DFT results

## Cu3AsS4 (space group P-43m), In substituting for Cu, 1 in 12
DFT (r2SCAN) results
substitution energy: -0.11 eV

## hexagonal close-packed krypton
r2SCAN+rVV10 results
nearest neighbours (Kr–Kr): 3.94 Å

## Sn2AsTe (space group R-3m)
r2SCAN+rVV10 results
wavelength (dip in reflectance): 520 nm
reflectance (dip in reflectance): 69 %

## TiTa2C2 (space group Immm)
HSEsol results
lowest optical phonon at the zone centre (negative if imaginary): 168.4 cm⁻¹

## Co2B2O3Se3 (space group P3)
r2SCAN+rVV10 results
volume: 14.8 Å³/atom

## KPb2LaBr8 (space group P2/m)
r2SCAN+rVV10 shifted to the HSE06 gap results
refractive index at 589 nm (at 37° from c): 2.00
refractive index at 589 nm (at 37° from a): 2.05
refractive index at 589 nm (along b): 2.07

## kappa-gallium(III) oxide (space group Pna2_1), electrons in the conduction band
HSE06 + SOC results
Seebeck coefficient at 300 K (doping 1e+18 per cm³): -325 μV/K
Seebeck coefficient at 300 K (doping 1e+19 per cm³): -144 μV/K
Seebeck coefficient at 300 K (doping 1e+20 per cm³): -38 μV/K

## KNa4CuO2Se (space group P4/mmm), +3% axial strain in the [001] direction
r2SCAN+rVV10 results
volume: 20.8 Å³/atom

## aragonite-type strontium carbonate, O self-interstitial, under the most favorable growth conditions for the defect
r2SCAN with HSE06 band edges results
formation energy with Fermi level at valence band top (charge +1): 2.15 eV
formation energy with Fermi level at valence band top (charge 0): 2.96 eV
formation energy with Fermi level at valence band top (charge -1): 5.73 eV
formation energy with Fermi level at valence band top (charge -2): 9.46 eV

## MgRuIn2 (space group Cmcm)
DFT (r2SCAN) results
plasma frequency: 2.60 eV
rms Fermi velocity: 4.43 ×10⁵ m/s
resistivity times mean free path: 35.4 ×10⁻¹⁶ Ω m²
lowest plasma frequency: 1.99 eV
highest plasma frequency: 3.36 eV
resistivity times mean free path along best axis: 22.5 ×10⁻¹⁶ Ω m²

## NiZn13 (space group C2/m)
DFT (r2SCAN) results
energy of formation: -0.07 eV/atom

## LiCaMgSiN3 (space group C2/m), (11-1) surface, ending in CaN over LiMg, from the bulk band edges
DFT (r2SCAN) results
surface ionization energy: 3.19 eV

## GeSb4Se7(0001) slab (space group P-3m1), top layer Se, then Sb, Se and Ge and, on the other side, top layer Se, then Sb, Se and Sb
r2SCAN+rVV10 results
mean surface energy: 0.16 J/m²
cleavage energy: 20.1 meV/Å²
mean tensile surface stress averaged over directions: 0.1 N/m

## EuAtBr (space group Pnma)
r2SCAN+rVV10 results
volume: 33.4 Å³/atom

## SrNiRhAl5 (space group Imm2)
DFT (r2SCAN) results
plasma frequency: 4.64 eV
rms Fermi velocity: 6.09 ×10⁵ m/s
resistivity times mean free path: 14.6 ×10⁻¹⁶ Ω m²
lowest plasma frequency: 3.71 eV
highest plasma frequency: 5.45 eV
resistivity times mean free path along best axis: 11.0 ×10⁻¹⁶ Ω m²

## Ca2Pt3Al9 (space group C2/c)
DFT (r2SCAN) results
electrons per atom (filled shells, Pt 5d): 9.0
band centre from the Fermi level (filled shells, Pt 5d): -4.59 eV
electrons per atom (filled shells, Al 3p): 2.3
band centre from the Fermi level (filled shells, Al 3p): -3.72 eV